Ni6Ge2Si in P-62m; r2SCAN; interband ε2 (0.5 eV): 24; interband ε2 (0.75 eV): 26; interband ε2 (1 eV): 26; interband ε2 (1.25 eV): 29; interband ε2 (1.5 eV): 30; interband ε2 (2 eV): 26
Zr<sub>5</sub>GaBi<sub>3</sub> in P6<sub>3</sub>/mcm; r2SCAN; interband ε2 (3 eV): 15; interband ε2 (5 eV): 14
Sc<sub>3</sub>Au<sub>2</sub>Ga<sub>4</sub> in C2/m; r2SCAN; interband ε2 (3 eV): 15; interband ε2 (5 eV): 11
ordered SrIr<sub>2</sub>In<sub>0.5</sub>Ga<sub>1.5</sub> in P-4m2; r2SCAN; interband ε2 (3 eV): 11; interband ε2 (5 eV): 4.4
MgCuAg in P4/nmm; r2SCAN; interband ε2 (0.5 eV): 90; interband ε2 (0.75 eV): 31; interband ε2 (1 eV): 17; interband ε2 (1.25 eV): 9.2; interband ε2 (1.5 eV): 4.6; interband ε2 (2 eV): 3.5
Sr<sub>2</sub>AgAuAs<sub>2</sub> in P-6m2; r2SCAN+rVV10; interband ε2 (0.5 eV): 6.1; interband ε2 (0.75 eV): 8.0; interband ε2 (1 eV): 6.1; interband ε2 (1.25 eV): 5.7; interband ε2 (1.5 eV): 5.7; interband ε2 (2 eV): 5.2
Ca<sub>2</sub>PdAuN in P4/mmm; r2SCAN; interband ε2 (3 eV): 8.5; interband ε2 (5 eV): 4.0
La<sub>2</sub>Ag<sub>3</sub>AuAl<sub>4</sub> in P-4m2; r2SCAN; interband ε2 (0.5 eV): 65; interband ε2 (0.75 eV): 38; interband ε2 (1 eV): 26; interband ε2 (1.25 eV): 20; interband ε2 (1.5 eV): 16; interband ε2 (2 eV): 16
Y<sub>3</sub>Au<sub>7</sub>Si<sub>4</sub> in C2/m; r2SCAN; interband ε2 (0.5 eV): 41; interband ε2 (0.75 eV): 34; interband ε2 (1 eV): 24; interband ε2 (1.25 eV): 26; interband ε2 (1.5 eV): 26; interband ε2 (2 eV): 23
Hf<sub>2</sub>Zn<sub>3</sub>In<sub>3</sub> in Pmmm; r2SCAN; interband ε2 (0.5 eV): 11; interband ε2 (0.75 eV): 7.9; interband ε2 (1 eV): 9.4; interband ε2 (1.25 eV): 13; interband ε2 (1.5 eV): 16; interband ε2 (2 eV): 28
Sc<sub>4</sub>AuC<sub>2</sub>As in P-6m2; r2SCAN; interband ε2 (0.5 eV): 17; interband ε2 (0.75 eV): 14; interband ε2 (1 eV): 12; interband ε2 (1.25 eV): 8.4; interband ε2 (1.5 eV): 5.5; interband ε2 (2 eV): 22
SrYIn<sub>6</sub> in P4/mmm; r2SCAN; interband ε2 (0.5 eV): 58; interband ε2 (0.75 eV): 58; interband ε2 (1 eV): 57; interband ε2 (1.25 eV): 48; interband ε2 (1.5 eV): 38; interband ε2 (2 eV): 19
BaCuSb<sub>2</sub> in P4/nmm; r2SCAN+rVV10; interband ε2 (3 eV): 11; interband ε2 (5 eV): 6.4
La<sub>2</sub>Pt<sub>4</sub>Al<sub>3</sub> in Cmce; r2SCAN; interband ε2 (3 eV): 12; interband ε2 (5 eV): 8.9
SrPdGeSi2 in I4mm; r2SCAN; interband ε2 (0.5 eV): 69; interband ε2 (0.75 eV): 49; interband ε2 (1 eV): 40; interband ε2 (1.25 eV): 20; interband ε2 (1.5 eV): 12; interband ε2 (2 eV): 12
Sr<sub>3</sub>Pd<sub>8</sub>Pt in R-3m; r2SCAN; interband ε2 (3 eV): 9.4; interband ε2 (5 eV): 4.8
TiRu<sub>4</sub>Si<sub>3</sub> in Pmmm; r2SCAN; interband ε2 (3 eV): 24; interband ε2 (5 eV): 12
NiCu<sub>2</sub>Au in P4/mmm; r2SCAN; interband ε2 (0.5 eV): 46; interband ε2 (0.75 eV): 54; interband ε2 (1 eV): 41; interband ε2 (1.25 eV): 30; interband ε2 (1.5 eV): 24; interband ε2 (2 eV): 17
LaRhAsF in P4/nmm; r2SCAN; interband ε2 (0.5 eV): 33; interband ε2 (0.75 eV): 22; interband ε2 (1 eV): 9.7; interband ε2 (1.25 eV): 7.7; interband ε2 (1.5 eV): 8.0; interband ε2 (2 eV): 13
IrPd<sub>5</sub>Al<sub>6</sub> in Immm; r2SCAN; interband ε2 (0.5 eV): 123; interband ε2 (0.75 eV): 46; interband ε2 (1 eV): 21; interband ε2 (1.25 eV): 9.7; interband ε2 (1.5 eV): 5.1; interband ε2 (2 eV): 3.5
Li<sub>4</sub>RhH<sub>5</sub> in I4/mmm; r2SCAN; interband ε2 (3 eV): 3.1; interband ε2 (5 eV): 2.1
Ba<sub>2</sub>Au<sub>4</sub>Ga<sub>3</sub>Ge in P-4m2; r2SCAN; interband ε2 (3 eV): 6.6; interband ε2 (5 eV): 6.5
Mg<sub>4</sub>InBi in P4/mmm; r2SCAN; interband ε2 (0.5 eV): 5.1; interband ε2 (0.75 eV): 3.8; interband ε2 (1 eV): 4.3; interband ε2 (1.25 eV): 5.1; interband ε2 (1.5 eV): 9.1; interband ε2 (2 eV): 23
Sc<sub>3</sub>Mg<sub>2</sub>Pd<sub>2</sub> in C2/m; r2SCAN; interband ε2 (0.5 eV): 82; interband ε2 (0.75 eV): 50; interband ε2 (1 eV): 32; interband ε2 (1.25 eV): 27; interband ε2 (1.5 eV): 21; interband ε2 (2 eV): 15
Zr<sub>8</sub>O<sub>2</sub>N in P-3m1; r2SCAN; interband ε2 (3 eV): 11; interband ε2 (5 eV): 7.6
BaIrAs<sub>2</sub> in Cmcm; r2SCAN; interband ε2 (3 eV): 8.6; interband ε2 (5 eV): 8.0
La<sub>4</sub>IrPSe<sub>2</sub> in P2/m; r2SCAN+rVV10; interband ε2 (0.5 eV): 27; interband ε2 (0.75 eV): 8.0; interband ε2 (1 eV): 4.3; interband ε2 (1.25 eV): 2.9; interband ε2 (1.5 eV): 3.1; interband ε2 (2 eV): 3.0
Ag<sub>3</sub>Zn<sub>3</sub>Al<sub>2</sub> in C2/m; r2SCAN; interband ε2 (0.5 eV): 104; interband ε2 (0.75 eV): 72; interband ε2 (1 eV): 53; interband ε2 (1.25 eV): 41; interband ε2 (1.5 eV): 35; interband ε2 (2 eV): 27
MoRh<sub>2</sub>Cu in I4/mmm; r2SCAN; interband ε2 (3 eV): 42; interband ε2 (5 eV): 7.8
TiSeS in P2<sub>1</sub>/m; r2SCAN+rVV10; interband ε2 (3 eV): 6.3; interband ε2 (5 eV): 9.1
Mg2Pd5Si in Pbam; r2SCAN; interband ε2 (3 eV): 9.4; interband ε2 (5 eV): 5.7
YAu<sub>6</sub>Zn<sub>6</sub> in P6/mmm; r2SCAN; interband ε2 (3 eV): 11; interband ε2 (5 eV): 5.4